Pt5Al3 (space group Pbam) / RPBE (remark: +1.07 eV on another face) / ΔE_H* − ΔE_CO* from RPBE 0.84 eV